First-principles data

kesterite-type Cu₂ZnSnSe₄, point defect Zn(Cu), 2a site (0, 0, 0), most favorable growth conditions for the defect by r²SCAN with HSE06 band edges -> formation energy E_f of the defect with charge +1 for a Fermi level at the top of the valence band -0.12 eV, formation energy E_f of the defect with charge 0 for a Fermi level at the top of the valence band 0.66 eV
Cu₂InBSe₄ (space group #82), point defect Be(B), Δμ at the growth limit of lowest defect ΔHf by r²SCAN with HSE06 band edges -> formation energy E_f of the defect with charge 0 for a Fermi level at the top of the valence band 0.44 eV, formation energy E_f of the defect with charge -1 for a Fermi level at the top of the valence band 0.54 eV